Calculated properties

compound	symmetry	theory	result
AlB2-type CrB2	P6/mmm	PBEsol	unit cell volume (Z = 1) 22.13 Å³; volume per atom 7.377 Å³
Al3SiCN3	#6	SCAN+rVV10	unit cell volume 82.58 Å³; number of formula units Z 1